[r²SCAN+rVV10+SOC] HfPbSe₃ [P1̄]: volume of the conventional unit cell = 276.0 Å³, number of atoms in the cell = 10
[PET-OMat-S (machine-learned potential)] PdPtSi [F4̄3m]: volume of the conventional unit cell (Z = 4) = 188.2 Å³
[PET-OMat-S (machine-learned potential)] Sc₂BN₃ [P3m1]: volume of the conventional unit cell = 144.1 Å³, number of formula units Z = 2
[r²SCAN+rVV10] AgCa₂Sb₂ [C2/m]: volume of the conventional unit cell (20 atoms) = 539.6 Å³
[HSE06] InRbC₂O₆ [R3̄]: volume of the conventional unit cell (hexagonal axes) = 427.6 Å³, number of atoms in the cell = 30, volume per atom = 14.25 Å³
[MACE-MPA-0 (machine-learned potential)] Sn₂ZrHfO₈ [I4̄]: volume of the conventional unit cell = 283.0 Å³, number of formula units Z = 2
[HSE06] ordered Sn₀.₆Ge₀.₄ [R3m]: volume of the conventional unit cell (hexagonal axes, 30 atoms) = 900.5 Å³
[PBEsol] Ba3Sc4O9 [R-3m]: volume of the conventional unit cell (hexagonal axes) = 679.9 Å³, number of atoms in the cell = 48, volume per atom = 14.16 Å³
[TPSS] KP2 [Fd-3m]: volume of the conventional unit cell = 494.5 Å³, number of formula units Z = 8, volume per atom = 20.61 Å³
[PET-MAD-S 1.6 (machine-learned potential)] Ga₂InMgAu₄Y₈ [P2/m]: volume of the conventional unit cell = 381.4 Å³, number of formula units Z = 1, volume per atom = 23.84 Å³
[PBE] CdSnSe2 [R-3m]: volume of the conventional unit cell (hexagonal axes, Z = 3) = 309.6 Å³
[r²SCANh] Zn₈TiGe₃Si₄P₁₆ [I4̄]: volume of the conventional unit cell (64 atoms) = 1249 Å³
[SevenNet-l3i5 (machine-learned potential)] Zr₂Al₂BaO₈ [P3̄]: volume of the conventional unit cell (Z = 1) = 239.1 Å³, volume per atom = 18.39 Å³
[r²SCAN+rVV10] CrMnS₂ [C2/m]: volume of the conventional unit cell = 134.5 Å³, number of formula units Z = 2, volume per atom = 16.81 Å³
[PBEsol] LuLaH₂O₂S₂ [Pm]: volume of the conventional unit cell (8 atoms) = 127.9 Å³
[r2SCAN] MoBa₃OSe₄ [P1̄]: volume of the conventional unit cell (72 atoms) = 2182 Å³
[SevenNet-l3i5 (machine-learned potential)] LiNbO2 [P3m1]: volume of the conventional unit cell (16 atoms) = 168.9 Å³
[PET-OMat-S (machine-learned potential)] TlCsP₂S₆ [Imm2] (remark: doubtful: it relaxed to a cell whose proportions differ from the given one's by over 8%): volume of the conventional unit cell (Z = 2) = 638.8 Å³, volume per atom = 31.94 Å³
[PBE] Ga₃O₄ [Fd3̄m]: volume of the conventional unit cell (Z = 8) = 638.8 Å³
[PET-OMAD-S (machine-learned potential)] ScAlN2 [Cmmm]: volume of the conventional unit cell (24 atoms) = 237.0 Å³
[r²SCAN+D4] gamma'-MoBi₂O₆: volume of the conventional unit cell (Z = 16) = 2166 Å³
[r2SCAN] ordered PdGe₀.₅Si₀.₅ [P4mm]: volume of the conventional unit cell (4 atoms) = 59.92 Å³
[r2SCAN] Ca₂CdSbBi [Cmc2₁]: volume of the conventional unit cell (20 atoms) = 610.4 Å³, volume per atom = 30.52 Å³
[r2SCAN] Pt₃NiRh₆Ir₄ [P1]: volume of the conventional unit cell (14 atoms) = 195.9 Å³, volume per atom = 13.99 Å³
[PBEsol] Fe₂BiAlO₆ [C2/m] (remark: not the ground state): volume of the conventional unit cell = 242.6 Å³, number of formula units Z = 2
[PET-OMat-S (machine-learned potential)] ordered In₀.₅Ga₀.₂₅Al₀.₂₅Sb [Pm]: volume of the conventional unit cell = 265.3 Å³, number of atoms in the cell = 8
[r2SCAN] Pd7AuAs2 [I4/mmm]: volume of the conventional unit cell (Z = 2) = 324.6 Å³, volume per atom = 16.23 Å³
[PET-OMat-S (machine-learned potential)] Pb5Ge2Si5 [P3m1]: volume of the conventional unit cell (Z = 1) = 334.1 Å³
[r2SCAN] Rh₄BaLi₂Ge₂ [P4/mmm]: volume of the conventional unit cell = 153.5 Å³, number of atoms in the cell = 9
[LDA] ZrTiSe₄ [P3̄m1]: volume of the conventional unit cell = 256.8 Å³, number of formula units Z = 2
[HSE06] Ir₃AgS₆ [C2/m]: volume of the conventional unit cell (Z = 4) = 766.4 Å³
[PBEsol] Sn₂PbS₃ [Immm]: volume of the conventional unit cell (12 atoms) = 291.9 Å³, volume per atom = 24.32 Å³